{"compound": "Sc2Ti2SbAs", "space_group": "I4mm", "system": "(103) surface, ending in Ti over Sb and, on the other side, ending in As over ScTi", "method": "r2SCAN", "average surface energy [J m⁻²]": 1.51, "mean tensile surface stress averaged over in-plane directions [N/m]": 0.7}
{"compound": "Al7BN8", "space_group": "Cm", "system": "(001) surface, ending in N over Al2N and, on the other side, ending in AlBN2 over Al2N2", "method": "r2SCAN", "average surface energy [J m⁻²]": 1.98, "filled surface-state position with respect to the VB maximum [eV]": 0.22, "depth of empty surface states below the conduction band minimum [eV]": 0.92, "mean tensile surface stress averaged over in-plane directions [N/m]": -1.5}
{"compound": "tetragonal AgCuIn2S4(102)", "space_group": "I-4, #82", "system": "outermost layer S, subsurface AgCuIn2S3 and, on the other side, outermost layer AgCuIn2S3, subsurface S", "method": "r2SCAN", "average surface energy [J m⁻²]": 0.52, "filled surface-state position with respect to the VB maximum [eV]": 0.20, "mean tensile surface stress averaged over in-plane directions [N/m]": 0.2}
{"compound": "tetragonal Gd2Au2Sn(110)", "space_group": "P4/mbm, #127", "system": "outermost layer 2 Sn, subsurface Gd and, on the other side, outermost layer Gd, subsurface Au", "method": "r2SCAN", "average surface energy [J m⁻²]": 1.15, "mean tensile surface stress averaged over in-plane directions [N/m]": 1.0}
{"compound": "Heusler SmCu2In(111)", "system": "outermost layer Cu, subsurface In and, on the other side, outermost layer Sm, subsurface Cu", "method": "r2SCAN", "average surface energy [J m⁻²]": 1.28, "mean tensile surface stress averaged over in-plane directions [N/m]": 3.0}
{"compound": "rhombohedral Mg2Ni3P(01-12)", "space_group": "R-3m, #166", "system": "outermost layer NiP, subsurface Mg and, on the other side, outermost layer Mg, subsurface 2 Ni", "method": "r2SCAN", "average surface energy [J m⁻²]": 1.50, "mean tensile surface stress averaged over in-plane directions [N/m]": 1.7}
{"compound": "tetragonal Ba2Cu3AuSb4(100)", "space_group": "P-4m2, #115", "system": "outermost layer BaCu2Sb2, subsurface BaCuAuSb2 and, on the other side, outermost layer BaCuAuSb2, subsurface BaCu2Sb2", "method": "r2SCAN", "average surface energy [J m⁻²]": 0.59, "mean tensile surface stress averaged over in-plane directions [N/m]": 1.6}
{"compound": "orthorhombic Y4PtGa3(011)", "space_group": "Imm2, #44", "system": "outermost layer Ga, subsurface Ga, Y and Ga and, on the other side, outermost layer Y, subsurface Pt", "method": "r2SCAN", "average surface energy [J m⁻²]": 1.49, "mean tensile surface stress averaged over in-plane directions [N/m]": 0.1}
{"compound": "trigonal Mg2ZnAs2(0001)", "space_group": "P3m1, #156", "system": "outermost layer a half-occupied layer of Mg, subsurface As", "method": "r2SCAN", "average surface energy [J m⁻²]": 0.69, "mean tensile surface stress averaged over in-plane directions [N/m]": -1.7}
{"compound": "monoclinic Cu2HgGeSe2S2(001)", "space_group": "C2, #5", "system": "outermost layer Hg, subsurface Se and, on the other side, outermost layer Se, subsurface Cu", "method": "r2SCAN", "average surface energy [J m⁻²]": 0.51, "mean tensile surface stress averaged over in-plane directions [N/m]": 1.0}
{"compound": "tetragonal B2AsP(101)", "space_group": "I-42d, #122", "system": "outermost layer As, subsurface B and, on the other side, outermost layer B, subsurface As", "method": "r2SCAN", "average surface energy [J m⁻²]": 2.27, "mean tensile surface stress averaged over in-plane directions [N/m]": 3.4}
{"compound": "tetragonal HfTiPd2Cu2In2(101)", "space_group": "P-4m2, #115", "system": "outermost layer 2 Cu, subsurface HfTi and, on the other side, outermost layer 2 In, subsurface 2 Pd", "method": "r2SCAN", "average surface energy [J m⁻²]": 1.65, "mean tensile surface stress averaged over in-plane directions [N/m]": 1.3}
{"compound": "tetragonal Zr2NbZn(100)", "space_group": "P4/mmm, #123", "system": "outermost layer 2 Zr, subsurface NbZn and, on the other side, outermost layer NbZn, subsurface 2 Zr", "method": "r2SCAN", "average surface energy [J m⁻²]": 1.90, "mean tensile surface stress averaged over in-plane directions [N/m]": 1.4}
{"compound": "trigonal Ba6NiPd(0001)", "space_group": "P-31c, #163", "system": "outermost layer 3 Ba, subsurface Ni and, on the other side, outermost layer Pd, subsurface 3 Ba", "method": "r2SCAN", "average surface energy [J m⁻²]": 0.47, "mean tensile surface stress averaged over in-plane directions [N/m]": -0.2}
{"compound": "hexagonal La2Cu2GeSi(10-12)", "space_group": "P-6m2, #187", "system": "outermost layer CuGe, subsurface 2 La and, on the other side, outermost layer CuSi, subsurface 2 La", "method": "r2SCAN", "average surface energy [J m⁻²]": 1.07, "mean tensile surface stress averaged over in-plane directions [N/m]": 0.7}
{"compound": "cubic Hf4CN3(100)", "space_group": "Pm-3m, #221", "system": "outermost layer Hf2N2, subsurface Hf2CN and, on the other side, outermost layer Hf2CN, subsurface Hf2N2", "method": "r2SCAN", "average surface energy [J m⁻²]": 1.69, "mean tensile surface stress averaged over in-plane directions [N/m]": 3.8}
{"compound": "CsCl-type MnNi(111)", "system": "outermost layer Ni, subsurface Mn and, on the other side, outermost layer Mn, subsurface Ni", "method": "r2SCAN", "average surface energy [J m⁻²]": 2.28, "mean tensile surface stress averaged over in-plane directions [N/m]": 2.4}
{"compound": "V3SiC", "space_group": "Cmcm", "system": "(001) surface, ending in V over C and, on the other side, ending in VSi over V", "method": "r2SCAN", "average surface energy [J m⁻²]": 2.72, "mean tensile surface stress averaged over in-plane directions [N/m]": 3.4}
{"compound": "orthorhombic InSb(P2O7)2(001)", "space_group": "Pna21, #33", "system": "outermost layer 2 O, subsurface O and, on the other side, outermost layer O, subsurface O and O", "method": "r2SCAN", "average surface energy [J m⁻²]": 1.01, "filled surface-state position with respect to the VB maximum [eV]": 2.18, "depth of empty surface states below the conduction band minimum [eV]": 1.12, "mean tensile surface stress averaged over in-plane directions [N/m]": 1.5}
{"compound": "tetragonal Ta3PdCu(103)", "space_group": "I4mm, #107", "system": "outermost layer Cu, subsurface Pd and, on the other side, outermost layer Ta, subsurface Ta, Ta and Pd", "method": "r2SCAN", "average surface energy [J m⁻²]": 2.65, "mean tensile surface stress averaged over in-plane directions [N/m]": 2.1}
{"compound": "monoclinic manganese(II) metaphosphate(11-1)", "space_group": "C2/c, #15", "system": "outermost layer O (out of P2O2), subsurface P (out of PO), O (out of MnO), O, O and 2 O and, on the other side, outermost layer O, subsurface Mn (out of MnO), O (out of PO), PO2, O, O, P2O (out of P2O2) and O", "method": "r2SCAN+U", "average surface energy [J m⁻²]": 0.62, "filled surface-state position with respect to the VB maximum [eV]": 0.22, "depth of empty surface states below the conduction band minimum [eV]": 0.36, "mean tensile surface stress averaged over in-plane directions [N/m]": 0.7}
{"compound": "tetragonal Ag3InAl2Se6(103)", "space_group": "I-4, #82", "system": "outermost layer 2 Se, subsurface Se and 3 Al and, on the other side, outermost layer 3 Ag, subsurface 2 Se", "method": "r2SCAN+rVV10", "average surface energy [J m⁻²]": 0.52, "mean tensile surface stress averaged over in-plane directions [N/m]": 0.1}
{"compound": "tetragonal La2Pd4GaSi3(001)", "space_group": "P-4m2, #115", "system": "outermost layer a half-occupied layer of La, subsurface Si and, on the other side, outermost layer a half-occupied layer of La, subsurface Pd", "method": "r2SCAN", "average surface energy [J m⁻²]": 1.53, "mean tensile surface stress averaged over in-plane directions [N/m]": 0.7}
{"compound": "Mg14CdZnO16", "space_group": "Pmmm", "system": "(001) surface, ending in Mg4O4 over Mg4O4 and Mg4O4 and, on the other side, ending in Mg2CdZnO4 over Mg4O4", "method": "r2SCAN", "average surface energy [J m⁻²]": 0.89, "depth of empty surface states below the conduction band minimum [eV]": 1.39, "mean tensile surface stress averaged over in-plane directions [N/m]": 3.7}
{"compound": "tetragonal FeIn(AsO4)2(101)", "space_group": "I-4m2, #119", "system": "outermost layer In, subsurface 2 O and, on the other side, outermost layer Fe, subsurface 2 O", "method": "r2SCAN+U", "average surface energy [J m⁻²]": 0.73, "filled surface-state position with respect to the VB maximum [eV]": 1.28, "mean tensile surface stress averaged over in-plane directions [N/m]": 1.4}
{"compound": "tetragonal Cu2MgSnTe4(110)", "space_group": "I-42m, #121", "system": "outermost layer Cu2Te2, subsurface MgSnTe2 and, on the other side, outermost layer MgSnTe2, subsurface Cu2Te2", "method": "r2SCAN+rVV10", "average surface energy [J m⁻²]": 0.53, "mean tensile surface stress averaged over in-plane directions [N/m]": 0.5}
{"compound": "Ba4SrGa5Sn", "space_group": "P-6m2", "system": "(10-10) surface, ending in 2 Ba over 2 Ga and, on the other side, ending in Ga over Ba2Sn", "method": "r2SCAN", "average surface energy [J m⁻²]": 0.66, "mean tensile surface stress averaged over in-plane directions [N/m]": 0.6}
{"compound": "Cu2Ga2SeS3", "space_group": "C2", "system": "(20-1) surface, ending in S over Ga and, on the other side, ending in Cu over S", "method": "r2SCAN", "average surface energy [J m⁻²]": 0.54, "mean tensile surface stress averaged over in-plane directions [N/m]": -0.2}
{"compound": "tetragonal Ni5Zn2Al(101)", "space_group": "I4/mmm, #139", "system": "outermost layer Ni, subsurface Ni and Ni and, on the other side, outermost layer Zn, subsurface Ni and Al", "method": "r2SCAN", "average surface energy [J m⁻²]": 2.28, "mean tensile surface stress averaged over in-plane directions [N/m]": 1.5}
{"compound": "tetragonal Pd5SbAs(001)", "space_group": "P4/mmm, #123", "system": "outermost layer 2 Pd, subsurface As and, on the other side, outermost layer PdSb, subsurface 2 Pd", "method": "r2SCAN", "average surface energy [J m⁻²]": 1.07, "mean tensile surface stress averaged over in-plane directions [N/m]": 2.6}
{"compound": "orthorhombic Y2Rh3Ge5(110)", "space_group": "Ibam, #72", "system": "outermost layer Ge, subsurface 2 Rh and, on the other side, outermost layer Y, subsurface 2 Ge", "method": "r2SCAN", "average surface energy [J m⁻²]": 1.42, "mean tensile surface stress averaged over in-plane directions [N/m]": 1.8}
{"compound": "tetragonal LaRu2Al2B(100)", "space_group": "P4/mmm, #123", "system": "outermost layer LaRuB, subsurface RuAl2 and, on the other side, outermost layer RuAl2, subsurface LaRuB", "method": "r2SCAN", "average surface energy [J m⁻²]": 2.02, "mean tensile surface stress averaged over in-plane directions [N/m]": 2.2}